First-principles data

r2SCAN shifted to the HSE06 gap predicts that KGd(CO$_3$)F$_2$ (space group Fddd) has a refractive index n$_a$ at 589 nm of 1.62, an index of refraction for b-polarized light (589 nm) of 1.54 and a refractive index n$_c$ at 589 nm of 1.63.

HSE06+D3(BJ) gives BiSb$_3$S$_4$Br$_4$ (space group P1) (remark: doubtful) a hole eff. mass (directional harmonic avg.) of 0.874 m_e.

r2SCAN predicts that Cu4ScSe4 (space group I-42m) has a 11 component of the elastic stiffness tensor in Voigt notation of 99.0 GPa, a 12 component of the elastic stiffness tensor in Voigt notation of 46.9 GPa, a 13 component of the elastic stiffness tensor in Voigt notation of 53.7 GPa, a 33 component of the elastic stiffness tensor in Voigt notation of 102 GPa, a 44 component of the elastic stiffness tensor in Voigt notation of 31.7 GPa and a 66 component of the elastic stiffness tensor in Voigt notation of 37.3 GPa.

derived from a search for surface states (r2SCAN) gives wurtzite-stannite Cu2ZnGeS4 (space group Pmn21) a semi-local surface gap normalised to the bulk value, E$_g$,surf/E$_g$,bulk of 100 %.